Computed values

Within r2SCAN, the hafnium germanide Hf₂Ge [I4/mcm, #140] is found to have a specific heat capacity at 300 K of 0.170 J/g·K and a C_el of 0.9 J/(mol K). antifluorite dirhodium phosphide (Rh2P) was studied in r2SCAN, where its specific heat capacity at 300 K equals 0.290 J/g·K and its C_el equals 0.6 J/(mol K). Within r2SCAN+rVV10, 1T-rhodium ditelluride (RhTe2) [P3̄m1, #164] is found to have a specific heat capacity at 300 K of 0.208 J/g·K and a C_el of 1.2 J/(mol K). Within r2SCAN, orthorhombic nickel germanide (NiGe) is found to have a specific heat capacity at 300 K of 0.364 J/g·K and a C_el of 0.4 J/(mol K). the barium niobium oxide BaNb₄O₆ [P4/mmm, #123] was studied in r2SCAN, where its specific heat capacity at 300 K equals 0.373 J/g·K and its C_el equals 2 J/(mol K). Within r2SCAN, Ta3B2 [P4/mbm] is found to have a specific heat capacity at 300 K of 0.180 J/g·K and a C_el of 1.0 J/(mol K). Within r2SCAN, hexagonal ditantalum nitride (Ta2N) [P3̄1m, #162] is found to have a specific heat capacity at 300 K of 0.166 J/g·K and a C_el of 0.6 J/(mol K). Within r2SCAN, L12 Ir₃Ta [Pm3̄m, #221] is found to have a specific heat capacity at 300 K of 0.129 J/g·K and a C_el of 0.8 J/(mol K). Within r2SCAN, the niobium manganese silicide NbMnSi [P6̄2m, #189] is found to have a specific heat capacity at 300 K of 0.383 J/g·K and a C_el of 1.2 J/(mol K). the yttrium cadmium germanide Y₂CdGe₂ [P4/mbm, #127] was studied in r2SCAN, where its specific heat capacity at 300 K equals 0.284 J/g·K and its C_el equals 1.0 J/(mol K). tetragonal tungsten monoboride (WB) was studied in r2SCAN, where its specific heat capacity at 300 K equals 0.197 J/g·K and its C_el equals 0.4 J/(mol K). Within r2SCAN, the holmium nickel carbide HoNiC₂ [Amm2, #38] is found to have a specific heat capacity at 300 K of 0.310 J/g·K and a C_el of 0.8 J/(mol K).